Computed values

PdLaSi (P$\bar{6}$m2), ε_[1$\bar{1}$00] = -1.2%, uniaxial; PBEsol; mean density of states in a window of roughly ±0.2 eV centred on E$_F$ 0.786 states/eV per atom; ⟨v$_F$⟩ 3.642 10⁵ m/s; strain energy per atom 0.776 meV atom⁻¹; axial stress under uniaxial loading (tensile positive) -0.959 GPa
W$_2$Zr$_2$N$_3$ (C2/m), uniaxial [100] strain of +1.6%, laterally clamped; MVS; mean density of states in a window of roughly ±0.2 eV centred on E$_F$ 0.235 states/eV per atom
Sc$_3$YC$_2$S$_2$ (P3m1); SCAN+rVV10; mean density of states in a window of roughly ±0.2 eV centred on E$_F$ 0.029 states/eV per atom
Pt$_4$CaSrSb$_4$ (P4mm), (001) biaxial strain, ε$_∥$ = +4.5%, ε$_⊥$ = 0; r2SCAN (remark: doubtful); mean density of states in a window of roughly ±0.2 eV centred on E$_F$ 0.509 states/eV per atom; strain energy per atom 51.08 meV atom⁻¹
Ag$_2$Pt (P$\bar{3}$m1), (10$\bar{1}$1)-oriented surface, film 9.2 angstroms in thickness; r2SCAN+SOC (remark: doubtful); mean density of states in a window of roughly ±0.2 eV centred on E$_F$ 0.423 states/eV per atom
CuNiIr (I4mm), under 5 GPa pressure; HSE06; mean density of states in a window of roughly ±0.2 eV centred on E$_F$ 0.697 states/eV per atom; ⟨v$_F$⟩ 3.969 10⁵ m/s
Al$_4$CoRh$_2$Ag (R$\bar{3}$m); r2SCAN; mean density of states in a window of roughly ±0.2 eV centred on E$_F$ 0.503 states/eV per atom
Al$_4$Ni$_2$IrCu (Pmm2); PBEsol (remark: doubtful: the k-mesh, or the interpolation on it, may be too coarse); mean density of states in a window of roughly ±0.2 eV centred on E$_F$ 0.288 states/eV per atom
RhLaMgGe$_2$ (I$\bar{4}$m2); EV93; mean density of states in a window of roughly ±0.2 eV centred on E$_F$ 0.433 states/eV per atom
CsBiN (C2/m), +1% biaxial strain in the (010) plane; r2SCAN+SOC; mean density of states in a window of roughly ±0.2 eV centred on E$_F$ 0.568 states/eV per atom; strain energy per atom 0.439 meV atom⁻¹; half-trace of the in-plane stress tensor (compression negative) 0.162 GPa
Cu$_3$CoTi$_4$ (P4mm); PBEsol; mean density of states in a window of roughly ±0.2 eV centred on E$_F$ 0.796 states/eV per atom; arithmetic mean of the Voigt and Reuss shear moduli 61.67 GPa; VRH Young's modulus 162.9 GPa; C11 249.0 GPa; C12 79.22 GPa; C13 129.1 GPa
AlInScAg (Pmmm), ε_[010] = -1.5%, uniaxial; rSCAN; mean density of states in a window of roughly ±0.2 eV centred on E$_F$ 0.497 states/eV per atom; ⟨v$_F$⟩ 6.480 10⁵ m/s
SnPt$_3$ (P6$_3$/mmc), (0001)-oriented surface, film 4.6 angstroms in thickness; HSE12s; mean density of states in a window of roughly ±0.2 eV centred on E$_F$ 0.864 states/eV per atom
CoTeI (Pmmn), ε_[100] = +2.4%, uniaxial; LDA; mean density of states in a window of roughly ±0.2 eV centred on E$_F$ 0.489 states/eV per atom; strain energy per atom 5.414 meV atom⁻¹; axial stress under uniaxial loading (tensile positive) 2.875 GPa
Fe$_2$Ca$_2$N$_3$ (C2/m); PBEsol; mean density of states in a window of roughly ±0.2 eV centred on E$_F$ 0.600 states/eV per atom
Ti$_4$C (I4$_1$/amd), in the unit cell of V$_4$C; PBEsol; mean density of states in a window of roughly ±0.2 eV centred on E$_F$ 0.937 states/eV per atom
Mo$_3$Nb$_5$ (P4/mmm), biaxial ε$_∥$ = -1%, (100) plane; r2SCAN+D3(BJ)-ATM; mean density of states in a window of roughly ±0.2 eV centred on E$_F$ 0.727 states/eV per atom; strain energy per atom 4.537 meV atom⁻¹; half-trace of the in-plane stress tensor (compression negative) -4.383 GPa
Al$_2$Mn$_3$PdZr$_2$ (P3m1), biaxial ε$_∥$ = -1.6%, (10$\bar{1}$0) plane; r2SCAN; mean density of states in a window of roughly ±0.2 eV centred on E$_F$ 0.470 states/eV per atom; spin polarization near the Fermi level -26.86 %; largest single-site spin moment (m$_{max}$) 3.851 μ_B
BiSnIn (F$\bar{4}$3m), (110)-oriented surface, film 5.2 angstroms in thickness; r2SCAN; mean density of states in a window of roughly ±0.2 eV centred on E$_F$ 0.315 states/eV per atom
bismuth-IV (Cmce), ε_[001] = +1.5%, uniaxial; r2SCAN; mean density of states in a window of roughly ±0.2 eV centred on E$_F$ 0.539 states/eV per atom
RbNaTl2Si2 (P4mm); HSE06 (remark: doubtful); mean density of states in a window of roughly ±0.2 eV centred on E$_F$ 0.116 states/eV per atom
Al$_3$Ga$_2$Mg$_2$ (C2/m); PBEsol; mean density of states in a window of roughly ±0.2 eV centred on E$_F$ 0.296 states/eV per atom; arithmetic mean of the Voigt and Reuss shear moduli 37.53 GPa; VRH Young's modulus 93.98 GPa; Hill-averaged Poisson ratio 0.252; aggregate compressional wave velocity V$_P$ 5.677 km s⁻¹; polycrystalline shear wave velocity 3.268 km s⁻¹
TiTaSi (Fmmm); SOGGA; mean density of states in a window of roughly ±0.2 eV centred on E$_F$ 0.638 states/eV per atom
Mn$_5$S$_4$Se (Cm); PBEsol (remark: not the ground state); mean density of states in a window of roughly ±0.2 eV centred on E$_F$ 0.626 states/eV per atom; spin polarization near the Fermi level -33.46 %; largest single-site spin moment (m$_{max}$) 4.142 μ_B
AlTi$_3$B (Pm$\bar{3}$m); r2SCAN; mean density of states in a window of roughly ±0.2 eV centred on E$_F$ 0.553 states/eV per atom
GaFeMn$_2$ (F$\bar{4}$3m); PBEsol (remark: doubtful); mean density of states in a window of roughly ±0.2 eV centred on E$_F$ 0.972 states/eV per atom; ⟨v$_F$⟩ 1.333 10⁵ m/s; spin polarization near the Fermi level 88.63 %; arithmetic mean of the Voigt and Reuss shear moduli 72.98 GPa; VRH Young's modulus 193.6 GPa; C11 224.6 GPa
BaCa4Cd (P4/mmm), -3% biaxial strain in the (001) plane; HSE06; mean density of states in a window of roughly ±0.2 eV centred on E$_F$ 1.016 states/eV per atom; half-trace of the in-plane stress tensor (compression negative) -0.117 GPa
Ni$_2$RhW (I4/mmm), biaxial ε$_∥$ = -1.5%, (100) plane; r2SCAN (remark: doubtful: the average over energy may be far from the value at the Fermi level itself, and can even change the other way); mean density of states in a window of roughly ±0.2 eV centred on E$_F$ 0.663 states/eV per atom
TiIr4Ge3 (I4/mmm); PBEsol; mean density of states in a window of roughly ±0.2 eV centred on E$_F$ 0.860 states/eV per atom
MoTi (P4/nmm), in the unit cell of MoW; TM; mean density of states in a window of roughly ±0.2 eV centred on E$_F$ 1.416 states/eV per atom; ⟨v$_F$⟩ 3.282 10⁵ m/s
Fe5Co2Ni (I4/mmm); r2SCAN; mean density of states in a window of roughly ±0.2 eV centred on E$_F$ 0.580 states/eV per atom; spin polarization near the Fermi level -55.69 %; largest single-site spin moment (m$_{max}$) 2.991 μ_B
TaV5W6 (Immm), (001) surface, 6.5 Å film; PBEsol; mean density of states in a window of roughly ±0.2 eV centred on E$_F$ 1.121 states/eV per atom